Calculated properties

- Sr2MnPt4Sb3 (space group P-4m2): DFT (r2SCAN) free-carrier plasma frequency 3.00 eV, rms electron group velocity at EF 4.32 ×10⁵ m/s, ρ0λ product 25.6 ×10⁻¹⁶ Ω m², min. plasma freq. 2.53 eV, maximum plasma frequency 3.20 eV, product of bulk resistivity and mean free path (ρ0λ) along the optimal axis 22.4 ×10⁻¹⁶ Ω m²
- Mg3Au2Al (space group Ibam): DFT (r2SCAN) free-carrier plasma frequency 5.24 eV, rms electron group velocity at EF 7.85 ×10⁵ m/s, ρ0λ product 15.1 ×10⁻¹⁶ Ω m², min. plasma freq. 5.02 eV, maximum plasma frequency 5.48 eV, product of bulk resistivity and mean free path (ρ0λ) along the optimal axis 13.7 ×10⁻¹⁶ Ω m²